Calculated properties

Ba2SnSe3F2 [Pnma] / r2SCAN+rVV10 / pressure derivative of the band gap: 16.4 meV/GPa / calculated dE_g/d ln V: -0.71 eV / calculated dE_g^dir/d ln V: -0.71 eV / incompressibility K: 43.2 GPa
K3MnO4 [P213] / r2SCAN+U / pressure derivative of the band gap: 6.7 meV/GPa / calculated dE_g/d ln V: -0.23 eV / calculated dE_g^dir/d ln V: 0.03 eV / volume scaling exponent of the magnetic moment: 0.08 / incompressibility K: 34.9 GPa